First-principles data

r2SCAN predicts that VCrCoSi (F4̄3m, #216) has an electrons per atom (filled shells, V 3d) of 3.9, a band centre from the Fermi level (filled shells, V 3d) of -2.56 eV, an electrons per atom (filled shells, Cr 3d) of 5.5, a band centre from the Fermi level (filled shells, Cr 3d) of -1.69 eV, an electrons per atom (filled shells, Co 3d) of 7.9 and a band centre from the Fermi level (filled shells, Co 3d) of -2.57 eV. r²SCAN+rVV10 gives Ba₄SI₄ (C2/m, #12) an electrons per atom (filled shells, Ba 5p) of 6.0, a band centre from the Fermi level (filled shells, Ba 5p) of -15.04 eV, an electrons per atom (filled shells, S 3p) of 5.4, a band centre from the Fermi level (filled shells, S 3p) of -4.07 eV, an electrons per atom (filled shells, I 5p) of 5.7 and a band centre from the Fermi level (filled shells, I 5p) of -4.99 eV. r2SCAN predicts that CoNb4C2S4 (P2/m) has an electrons per atom (filled shells, Co 3d) of 7.7, a band centre from the Fermi level (filled shells, Co 3d) of -1.82 eV, an electrons per atom (filled shells, Nb 4d) of 4.0, an electrons per atom (filled shells, C 2p) of 3.2, a band centre from the Fermi level (filled shells, C 2p) of -4.56 eV and an electrons per atom (filled shells, S 3p) of 4.5. r²SCAN+rVV10 gives AuSe2Br (Cm) an electrons per atom (filled shells, Au 5d) of 9.3, a band centre from the Fermi level (filled shells, Au 5d) of -5.02 eV, an electrons per atom (filled shells, Se 4p) of 4.1, a band centre from the Fermi level (filled shells, Se 4p) of -4.20 eV, an electrons per atom (filled shells, Br 4p) of 5.4 and a band centre from the Fermi level (filled shells, Br 4p) of -2.16 eV.